Crystal & Space group & Functional & Remark & Net moment per formula unit [μB] \\
\hline
BaCoTeO₆ & P312, no. 149 & r2SCAN+U & - & 0.00 \\
SrCaHg₂O₄ & R-3m, no. 166 & r2SCAN & - & 0.00 \\
Y₄O₅ & P-43m, no. 215 & r2SCAN & - & 1.93 \\
cubic GaV₄Se₈ & - & r2SCAN & - & 5.00 \\
In₇V₈WO₂₈ & C2, no. 5 & r2SCAN & the magnetic order is undecided & 11.0 \\
WFe2Ni & I-4m2 & r2SCAN+rVV10 & - & 3.32 \\
SnICl & P21/c & HSE06+D3 & - & 0.00 \\
PdTe (palladium monotelluride) & P4₂/m, no. 84 & r2SCAN & - & 0.00 \\
SrMoF₆ & R-3, no. 148 & vdW-DF-C09 & - & 2.0 \\
VH₄O₂Cl₂ & C2/m, no. 12 & r2SCAN & not the ground state & 3.00 \\
CuZn(OH)₃Cl & P2₁/m, no. 11 & r2SCAN+rVV10 & - & 0.00 \\
TiW₂Mo₂C₅ & P3m1, no. 156 & WC & - & 0.45 \\
ZrSn₂O₆ & Cmmm, no. 65 & PBEsol & - & 0.00 \\
Cs₂InTiI₆ & C2/m, no. 12 & r2SCAN+U+rVV10 & - & 0.00 \\
CsLaIr₄Si₄ & P4/nmm, no. 129 & r2SCAN & - & 0.00 \\
Nb₂VPt & Ama2, no. 40 & PBE & - & 0.45 \\
TlAg₁₇In₉Al₉O₃₆ & P3m1, no. 156 & r2SCANh & - & 0.00 \\
CuPtF₆ & I4/m, no. 87 & r2SCAN & - & 1.00 \\
Zr₂Ti₂Cu₂O & I4/mmm, no. 139 & r2SCAN & - & 0.00 \\
Sr₉Fe₅WO₂₁ & C2/m, no. 12 & r2SCAN+U & the magnetic order is undecided & 12.00 \\
PdMn₇ & Fm-3m, no. 225 & LDA+SOC & another spin order may be lower & 20.54 \\
Li₂VO(SO₄)₂ & I4cm, no. 108 & r2SCAN+U & - & 0.00 \\
NiAs-type vanadium monotelluride & - & r2SCAN+rVV10 & - & 0.00 \\
CuTi₂SbO₆ & Amm2, no. 38 & r2SCAN+rVV10 & - & 0.63 \\